Simulation summary

| Formula | Symmetry | Method | Result |
|---|---|---|---|
| YSbGa₄Al₂N₈ | I4̄m2, No. 119 | GGA-PBE | unit cell volume 420.5 Å³; number of formula units Z 2 |
| Y₂Co₃Ge₅ | Ibam, No. 72 | r2SCAN meta-GGA | unit cell volume (Z = 4) 644.0 Å³ |